- BaBi(BF4)F6 in Pnma: r²SCAN density 4.22 g/cm³
- 3C-GaP: r²SCAN density 4.12 g/cm³, energy above competing phases -455 meV/atom, cohesive energy 3.64 eV/atom; vs measured: density = 4.13 g/cm³ (zincblende, 300 K), cohesive energy = 3.69 eV per atom (sphalerite, 298 K, atomization enthalpy, mass spectroscopy)
- Al4Si4As3P in Cm: r²SCAN density 3.040 g/cm³, mean distance to the nearest neighbour 2.388 Å, lattice constant a 20.58 Å, lattice constant b 3.933 Å, lattice constant c 6.806 Å, β of the conventional cell 109.3 °
- Li2La2Pr4Ga in I4/mmm: PBEsol density 5.94 g/cm³, energy above competing phases 89 meV/atom, states at Fermi level 1.30 per eV per atom
- Zr5ZnSn3 in P6_3/mcm: r²SCAN density 7.60 g/cm³, cohesive energy 5.06 eV/atom, states at Fermi level 0.669 per eV per atom
- BaTaCu2As3 in C2: r²SCAN density 6.61 g/cm³, cohesive energy 4.39 eV/atom
- RhSiSe3Cl in P2_1/m: r2SCAN+rVV10 density 4.68 g/cm³, energy above competing phases 57 meV/atom, cohesive energy 4.02 eV/atom
- AlNb7V7AsO32 in P1: r2SCAN+U density 5.32 g/cm³, energy above competing phases 46 meV/atom
- W80Cu15P5 glass: r²SCAN (remark: a learned potential made the glass) density 16.9 g/cm³
- Bi3InS6 in P2_1/m, non-spin-polarized: r2SCAN+rVV10 density 6.12 g/cm³, cohesive energy 3.37 eV/atom
- Cu3PSe3S in Cm: r²SCAN density 5.21 g/cm³, energy above competing phases 11 meV/atom, cohesive energy 3.44 eV/atom
- Be2GeSiAs4 in I-4: r²SCAN density 4.48 g/cm³, energy above competing phases 0 meV/atom, cohesive energy 3.71 eV/atom
- simple cubic BaBiO3: r²SCAN density 7.85 g/cm³, energy above competing phases 27 meV/atom, cohesive energy 4.54 eV/atom, states at Fermi level 0.16 per eV per atom; vs measured: BaBiO3 (orthorhombic): density = 7.88 g/cm³
- amorphous Ge22Sb42Se36: r2SCAN+rVV10 (remark: a learned potential made the glass) density 5.403 g/cm³, Young's modulus 29.943 GPa, mean coordination 2.950, mean bond length 2.653 Å, formation energy -0.042 eV/atom
- amorphous 89.5TiO2·5.3La2O3·5.3ZrO2: r2SCAN+rVV10 (remark: a learned potential made the glass) density 4.37 g/cm³
- amorphous 39.7SnO2-19.2In2O3-17.8Ga2O3-23.3SiO2 (mol%): r2SCAN+rVV10 (remark: a learned potential made the glass) density 5.50 g/cm³
- Ni3Sn in P63/mmc: r²SCAN density 9.77 g/cm³, energy above competing phases 8 meV/atom, cohesive energy 4.43 eV/atom, states at Fermi level 0.51 per eV per atom
- Ba4CoTi2O10 in Cmce: r2SCAN+U density 5.79 g/cm³
- half-Heusler ScPdSb in F-43m, (001) biaxial strain, ε = +0.5%: r²SCAN density 7.057 g/cm³, mean distance to the nearest neighbour 2.753 Å, shortest distance from Sc to its first shell of neighbours 2.753 Å, longest distance from Sc to its first shell of neighbours 2.753 Å, strain normal to the (001) plane -0.507 %
- amorphous Ge15P10Se40Te35: r2SCAN+rVV10 (remark: a learned potential made the glass) density 4.64 g/cm³
- Co2Ni13 in P-1: PBEsol density 9.39 g/cm³, energy above competing phases 4 meV/atom, states at Fermi level 1.34 per eV per atom
- Hf2TiIr3BiSb2 in I-4m2: r²SCAN density 12.76 g/cm³, energy above competing phases 28 meV/atom, cohesive energy 6.01 eV/atom
- Ce3BiTe2 in P-3m1: r2SCAN+rVV10 density 7.25 g/cm³, energy above competing phases 4 meV/atom, cohesive energy 4.95 eV/atom
- MgVO3 in Cmcm: r2SCAN+U density 2.95 g/cm³, energy above competing phases -1 meV/atom
- Hf23N24 in R-3m: r2SCAN+rVV10 density 13.40 g/cm³, energy above competing phases 34 meV/atom, cohesive energy 7.69 eV/atom, states at Fermi level 0.10 per eV per atom
- CdAu2SnS4 in C2/m: r²SCAN density 6.53 g/cm³, energy above competing phases 29 meV/atom, cohesive energy 3.27 eV/atom
- CoRhBi2 in Pmm2: r2SCAN+rVV10 density 10.63 g/cm³, cohesive energy 3.81 eV/atom, states at Fermi level 0.679 per eV per atom
- amorphous 56.2Al2O3-34.4SiO2-9.4BaO (mol%): r2SCAN+rVV10 (remark: a learned potential made the glass) density 3.13 g/cm³
- V3MoCr4 in Pmmm: r²SCAN density 7.30 g/cm³
- ScP2Se6 in R3: r2SCAN+rVV10 density 4.14 g/cm³
- Y4Ru3In in P4/mmm: r²SCAN density 7.579 g/cm³, mean distance to the nearest neighbour 2.985 Å, lattice constant a 4.875 Å, lattice constant c 7.131 Å, mean distance from the Y site to its 13 nearest neighbours 3.175 Å
- amorphous 76.5SiO2-23.5Al2O3 (mol%): a learned potential density 2.380 g/cm³, number density 71.117 atoms/nm³, mean coordination of the cations 4.084